compound & space group & method & directionally averaged lattice thermal conductivity κ$_L$ at 300 K [W/(m K)] & in-plane (⊥ c) lattice thermal conductivity at 300 K [W/(m K)] & κ$_L$ along the c axis at 300 K [W/(m K)] & mean phonon thermal conductivity κ$_{ph}$ at 300 K, excluding phonon-isotope scattering [W/(m K)] \\
\hline
trigonal BAl$_2$As$_3$ & P3m1 & PET-OMat-S+D3(BJ) (machine-learned potential) & 32.00 & 34.40 & 27.20 & 32.16 \\